Computed values

Formula, Symmetry, Theory, Result
KSbO3-type KBiO3, -, r2SCAN meta-GGA, K_0 65 GPa
InGaAlSb3, Imm2, r2SCAN+rVV10, magnetic moment 0.00 μ_B/atom